Simulation summary

## tetragonal AlTiTaO6 [No. 102]
r2SCAN results
theoretical smallest direct gap: 2.452 eV

## MgZnSe2 [Pmc21], Se vacancy, site 2a at 0 0.17 0.38
r2SCAN+rVV10 with HSE06 band edges results
zero phonon line (electron capture at charge +1): 1.53 eV
relaxation energy (electron capture at charge +1): 1.00 eV
mean phonon energy (electron capture at charge +1): 16 meV
lower bound on the Huang Rhys factor (electron capture at charge +1): 61.7
classical barrier to nonradiative capture (electron capture at charge +1): 0.07 eV